Computed values

With r2SCAN+U, we obtain for KCuMnO$_{4}$ [No. 11] (remark: the magnetic order is undecided) a total spin moment per formula unit of 1.00 μB.